DFT results

[r²SCAN] CrLaOS₂ (Pnma, #62), 300 K: single-grain lattice thermal conductivity κ_l (a axis, 100 nm grain) = 2.8 W/(m K), single-grain lattice thermal conductivity κ_l (b axis, 100 nm grain) = 8.8 W/(m K), single-grain lattice thermal conductivity κ_l (c axis, 100 nm grain) = 2.1 W/(m K)
[r²SCAN+U] Mn₂Na₁₄O₉ (P3̄, #147), 300 K: third- to second-order force ratio F_3/F_2 in percent at classical thermal displacements = 22, four-phonon percentage of the total scattering rate of heat-carrying phonons = 5, percent of lattice heat conduction due to interband phonon tunneling = 17
[PET-OMAD-S (machine-learned potential)] AlAuNb (P6̄m2, #187), substitutional Ge impurity at the Al site (GeAl), 1 out of 12: substitution energy = 0.40 eV
[r²SCAN] LaCo2Al9 (P6/mmm): EFG V_zz (La) = -4.35 ×10²¹ V/m², EFG asymmetry parameter η at the La site = 0.00, size of the La NMR quadrupolar coupling C_Q = 21.6 MHz, highest NQR transition frequency for La = 4.64 MHz, EFG V_zz (Co) = -3.02 ×10²¹ V/m², EFG asymmetry parameter η at the Co site = 0.00
[r²SCAN] K₃B₅O₁₀H₂ (Fdd2, #43): E_hull = 3 meV per atom, cohesive energy (E_coh) = 5.66 eV/atom, crystallographic density D_x = 2.18 g/cm^3
[r²SCAN+rVV10] PtSrBa (C2/m, #12): colour parameter L* = 68, CIELAB a* (+ red, − green) = 9, yellowness (b*) = 20, chroma (C*_ab) = 22
[r²SCAN+rVV10] C₁₆H₂₀FeLiN (P1̄, #2): mean Bader atomic volume of lithium = 3.3 Å3, mean Bader atomic volume of iron = 10.2 Å3, mean Bader atomic volume of carbon = 9.7 Å3, mean Bader atomic volume of nitrogen = 10.7 Å3, mean Bader atomic volume of hydrogen = 6.8 Å3
[r²SCAN] YSbO₄ (C2/c, #15): shortest Sb–O distance = 1.91 angstrom, shortest Y–O distance = 2.25 angstrom